Simulation summary

## Ru7IrO16 [Immm]
r²SCAN results
magnetic moment: 0.03 Bohr magnetons per atom

## NdNaO2 [I4_1/amd]
r²SCAN results
remark: 4f moments left out
magnetic moment: 0.00 Bohr magnetons per atom

## Fe2MgRbBr8 [P1]
r²SCAN+U+rVV10 results
magnetic moment: 0.08 Bohr magnetons per atom

## InMnLa3S7 [P6_3]
r²SCAN results
magnetic moment: 0.00 Bohr magnetons per atom

## SnCaN2 [R-3m]
HSEsol results
magnetic moment: 0.00 Bohr magnetons per atom

## Ge4SeS7 [Cc]
optB86b-vdW results
magnetic moment: 0.00 Bohr magnetons per atom

## MnLiNa2As2 [Ibam]
r²SCAN results
magnetic moment: 0.67 Bohr magnetons per atom

## Y2La [P-3m1]
r²SCAN results
magnetic moment: 0.00 Bohr magnetons per atom

## PbMg(TeO3)2 [P212121]
r²SCAN results
magnetic moment: 0.00 Bohr magnetons per atom

## MoF5 [C2/m]
rVV10 results
magnetic moment: 0.00 Bohr magnetons per atom

## Mo4Gd2O15 [P-1]
r²SCAN results
remark: the magnetic order is undecided
magnetic moment: 0.00 Bohr magnetons per atom

## Na2CoAlO4 [P2/m]
r²SCAN results
magnetic moment: 0.00 Bohr magnetons per atom

## Zn3Ag2O4 [R-3m]
r²SCAN results
magnetic moment: 0.00 Bohr magnetons per atom

## RhBiSb [P21/c]
r²SCAN results
magnetic moment: 0.00 Bohr magnetons per atom

## Fe2Ni9Cu [P4/mmm]
GGA-PBEsol results
magnetic moment: 0.92 Bohr magnetons per atom

## Nb3Mn8Ga [P3m1]
r²SCAN results
magnetic moment: 0.00 Bohr magnetons per atom